Computed values

compound & space group & system & method & result \\
\hline
BaAgAl3 & I4mm & - & DFT-r2SCAN & formation energy from the elements -0.27 eV/atom \\
Hf4Mo2GaC5 & P63/mmc & - & DFT-r2SCAN & net magnetization 0.00 μB/atom \\
IIrS & Pmmn, no. 59 & - & r2SCAN+rVV10 & energy above the hull (EAH) 73 meV per atom; cohesive energy per atom 4.34 eV/atom; density ρ 7.82 g/cm^3; formation energy with SOC -0.291 eV/atom \\
Mo$_2$SeTe$_3$ & P3m1, no. 156 & hole carriers & HSE06+SOC & Seebeck coefficient S at room temperature and doping concentration 1e+18 cm⁻³ 579 μV/K; Seebeck coefficient S at room temperature and doping concentration 1e+19 cm⁻³ 381 μV/K; Seebeck coefficient S at room temperature and doping concentration 1e+20 cm⁻³ 187 μV/K; Seebeck coefficient S at room temperature and doping concentration 1e+21 cm⁻³ 34 μV/K \\
HfSZr & P3m1, no. 156 & - & DFT-r2SCAN & Hf 5d partial density of states at the Fermi level per eV per Hf atom 0.36; Zr 4d partial density of states at the Fermi level per eV per Zr atom 0.39; S 3p partial density of states at the Fermi level per eV per S atom 0.024 \\
FrGa(SO4)2 & P-3 & - & DFT-r2SCAN & VB1–VB2 splitting 0.00 eV \\
MgMoO$_4$·H$_2$O & P$\bar{1}$, no. 2 & Mo-on-Mg antisite defect, growth conditions giving the lowest defect formation energy & r2SCAN with HSE06 band edges & defect formation energy at mid-gap 1.16 eV \\
F$_4$Sn & I4/mmm, no. 139 & - & OFR2 & calculated minimum vertical gap between the valence and conduction bands 3.67 eV \\